Simulation summary

At the vdW-DF-C09 level, rhombohedral HfPbO3 (R3c) shows a unit-cell volume (hexagonal axes, Z = 6) of 417.8 Å³ and a volume per atom of 13.93 Å³.

At the r2SCAN level, trigonal HgHfSc3B7 (P-31m) shows a cell volume (72 atoms) of 823.0 Å³.